First-principles data

r2SCAN run on β-Li2SO4 (P21/c) finished: lattice vibrational entropy at 50 K = 7.7 J/(mol K), lattice vibrational entropy at 100 K = 28.0 J/(mol K), lattice vibrational entropy at 200 K = 71.4 J/(mol K), lattice vibrational entropy at 298 K = 109.9 J/(mol K), lattice vibrational entropy at 600 K = 202.3 J/(mol K), lattice vibrational entropy at 1000 K = 282.8 J/(mol K) [lab value: standard entropy = 115.1 J/(mol K) (298 K)]
r2SCAN run on Sc2SiO5 (I41/amd) finished: lattice vibrational entropy at 50 K = 4.8 J/(mol K), lattice vibrational entropy at 100 K = 24.0 J/(mol K), lattice vibrational entropy at 200 K = 77.6 J/(mol K), lattice vibrational entropy at 298 K = 127.2 J/(mol K), lattice vibrational entropy at 600 K = 240.0 J/(mol K), lattice vibrational entropy at 1000 K = 334.4 J/(mol K)
r2SCAN run on rhombohedral Ni₃Se₂ finished: lattice vibrational entropy at 50 K = 10.0 J/(mol K), lattice vibrational entropy at 100 K = 43.0 J/(mol K), lattice vibrational entropy at 200 K = 106.0 J/(mol K), lattice vibrational entropy at 298 K = 150.5 J/(mol K), lattice vibrational entropy at 600 K = 234.5 J/(mol K), lattice vibrational entropy at 1000 K = 297.5 J/(mol K)
r2SCAN run on BiP₄O₁₂ (C2/c) finished: lattice vibrational entropy at 50 K = 24 J/(mol K), lattice vibrational entropy at 100 K = 76 J/(mol K), lattice vibrational entropy at 200 K = 185 J/(mol K), lattice vibrational entropy at 298 K = 280 J/(mol K), lattice vibrational entropy at 600 K = 505 J/(mol K), lattice vibrational entropy at 1000 K = 700 J/(mol K)
r2SCAN run on half-Heusler TiPtSn finished: lattice vibrational entropy at 50 K = 9.3 J/(mol K), lattice vibrational entropy at 100 K = 32.4 J/(mol K), lattice vibrational entropy at 200 K = 72.0 J/(mol K), lattice vibrational entropy at 298 K = 99.3 J/(mol K), lattice vibrational entropy at 600 K = 149.7 J/(mol K), lattice vibrational entropy at 1000 K = 187.5 J/(mol K)
r2SCAN run on Cu₂HgSiSe₄ (Pmn2₁) finished: lattice vibrational entropy at 50 K = 53.6 J/(mol K), lattice vibrational entropy at 100 K = 126.4 J/(mol K), lattice vibrational entropy at 200 K = 235.2 J/(mol K), lattice vibrational entropy at 298 K = 307.2 J/(mol K), lattice vibrational entropy at 600 K = 442.4 J/(mol K), lattice vibrational entropy at 1000 K = 543.2 J/(mol K)
r2SCAN+rVV10 run on CrGeSe₃ (R3̄) finished: lattice vibrational entropy at 50 K = 17.0 J/(mol K), lattice vibrational entropy at 100 K = 54.5 J/(mol K), lattice vibrational entropy at 200 K = 119.5 J/(mol K), lattice vibrational entropy at 298 K = 164.0 J/(mol K), lattice vibrational entropy at 600 K = 248.0 J/(mol K), lattice vibrational entropy at 1000 K = 311.0 J/(mol K)
r2SCAN+rVV10 run on BiScSe₃ (R3m) finished: lattice vibrational entropy at 50 K = 29.0 J/(mol K), lattice vibrational entropy at 100 K = 78.0 J/(mol K), lattice vibrational entropy at 200 K = 150.5 J/(mol K), lattice vibrational entropy at 298 K = 197.0 J/(mol K), lattice vibrational entropy at 600 K = 282.5 J/(mol K), lattice vibrational entropy at 1000 K = 346.0 J/(mol K)